First-principles data

[mBEEF] Ta1 Ti1 W2 [#225]: average volume per atom = 15.9 Å³ per atom
[r²SCAN] C6 Hf5 Ta1 [#12], isolated Sr solute atom (remark: it replaces Hf): enthalpy of solution at saturation = 4.01 eV, ΔV on adding the solute = 10.2 Å³ per solute atom
[r2SCAN+rVV10] 3R-zirconium dichloride: formation energy from the elements = -2.04 eV atom⁻¹ [experiment: ZrCl2 (phase not stated): formation enthalpy -502 kJ/mol, or -1.734 eV/atom (298.15 K)]
[HSE] Al1 H6 Pr1 [#166], hole-type charge carriers: peak τ-scaled power factor σS²/τ at 300 K under the constraint abs(S) ≥ 100 μV K⁻¹ = 18 ×10¹⁰ W/(m K² s)
[HSE] Ir1 Mg2 O8 Rh1 [#65]: calculated VBM–CBM gap = 0.48 eV
[r²SCAN] sperrylite (platinum diarsenide): elastic modulus c11 = 332 GPa, elastic modulus c12 = 62.8 GPa, elastic modulus c44 = 80.8 GPa
[r²SCAN] HgTl2Pb2 [I4/mmm]: ħω_p = 6.73 eV, rms Fermi velocity ⟨v_F²⟩^(1/2) = 11.4 ×10⁵ m/s, product of electrical resistivity ρ and carrier mean free path λ = 13.2 ×10⁻¹⁶ Ω m², smallest intraband plasma frequency = 6.56 eV, maximum plasma frequency = 6.82 eV, ρλ along the most favorable axis = 12.6 ×10⁻¹⁶ Ω m²
[r2SCAN+rVV10] Ba2 O6 Te1 Zn1 [#166]: calculated Kane parameter E_p for the transition across the lowest direct bandgap = 0.00 eV
[GGA-PBEsol] Na2BeGeSeS3 [P1]: average volume per atom = 21.2 Å³ per atom
[r²SCAN] Mn1 Pd9 Sn2 [#123]: 3d orbital population per Mn atom (occupied states) = 5.4, E_F-referenced center of mass of the occupied Mn 3d partial DOS = -2.88 eV, 4d orbital population per Pd atom (occupied states) = 9.4, E_F-referenced center of mass of the occupied Pd 4d partial DOS = -2.67 eV, 5s orbital population per Sn atom (occupied states) = 1.4, E_F-referenced center of mass of the occupied Sn 5s partial DOS = -7.61 eV
[r2SCAN+rVV10 with HSE06 band edges] defect chalcopyrite ZnAl2Te4(100) deposited on monoclinic Ga2O3(100), lattice match 2: ΔE_v (ZnAl2Te4 relative to Ga2O3) = 1.72 eV, ΔE_c (ZnAl2Te4 relative to Ga2O3) = -0.256 eV
[r2SCAN+rVV10] Bi1 Mg2 Sb1 Sr1 [#156], at 600 kelvin: 50% thermal conductivity accumulation frequency = 46 cm^-1, 90% thermal conductivity accumulation frequency = 86 cm^-1
[r²SCAN] Ba3 O9 Ti2 Zr1 [#164]: formation energy from the elements = -3.46 eV atom⁻¹
[r²SCAN] Cd1 O2 Zn1 [#123], ε_[001] = +2.4%, uniaxial: lowest zone-centre optic mode frequency (negative when imaginary) = -156.8 cm^-1
[r²SCAN] SrAl12O19 [P63/mmc], (10-10) surface, ending in Sr (out of SrAl6O2) over O, half a plane of O, Al6O2 (out of SrAl6O2) and 2 O, from the bulk band edges: VBM depth below vacuum = 6.40 eV
[r²SCAN] Ca1 Cu1 Zn4 [#187]: bulk resistivity at room temperature = 16.0 micro-ohm cm
[r²SCAN] BaAg2O3 [Pmmn]: unscreened Drude plasma energy = 3.72 eV, lowest of the three principal unscreened plasma energies = 0.29 eV, lowest-energy plasmon = 2.92 eV, interband absorption onset energy = 2.99 eV, width Δ(ħω) of the transparency band above the plasmon = 0.07 eV, solar absorptivity of the opaque material = 58 %
[rVV10] hexagonal palladium monotelluride: N(E) within ~0.2 eV of E_F = 0.540 states/eV per atom, average band velocity magnitude at E_F = 5.557 10⁵ m/s
[r2SCAN+U] Bi1 Mg2 Mn1 O6 [#63]: ⟨V_Bader⟩(Bi) = 21.2 Å^3, ⟨V_Bader⟩(Mg) = 5.0 Å^3, ⟨V_Bader⟩(Mn) = 7.5 Å^3, ⟨V_Bader⟩(O) = 15.3 Å^3
[r2SCAN+rVV10] Cl6 Cs3 Ru1 [#12]: spontaneous magnetization = 0.035 T
[r2SCAN+rVV10] Cl1 Te1 Y1 [#59]: hole eff. mass (a direction) = 0.23 m_e, b-axis hole mass m_h,b = 0.57 m_e, hole effective mass along [001] = 13 m_e
[HSE] Bi15 F32 O8 Tl1 [#1]: calculated VBM–CBM gap = 3.99 eV
[GGA-PBEsol] Ni1 Te6 Ti3 [#148]: N(E) within ~0.2 eV of E_F = 0.593 states/eV per atom, Voigt–Reuss–Hill shear modulus = 39.17 GPa, modulus of elasticity (Hill average) = 97.54 GPa, elastic constant C11 = 110.5 GPa, elastic constant C12 = 35.99 GPa, elastic constant C13 = 42.84 GPa
[r²SCAN] Mg4 Zn3 [#176]: ρλ product along the least favorable axis = 14.1 ×10⁻¹⁶ Ω m²